Nb2MoTe4 (P4/m) / r2SCAN+rVV10 / cell volume V (Z = 6) 1350 Å³
SiSn (I-4m2) / PET-MAD-S 1.6 (machine-learned potential) / cell volume V 87.26 Å³ / number of formula units Z 2 / volume per atom 21.82 Å³
BeCd2O3 (Imm2) / HSE06 / volume of the unit cell 148.4 Å³ / number of atoms in the cell 12
BeCu2SnTe4 (I-4) / SCAN+rVV10 / unit cell volume (Z = 2) 422.7 Å³ / volume per atom 26.42 Å³